## monoclinic TiSi2O6 (C2/c, monoclinic)
G0W0@r2SCAN results
lowest direct bandgap relative to the fundamental bandgap (one-shot GW with spin-orbit interaction): 0.03 eV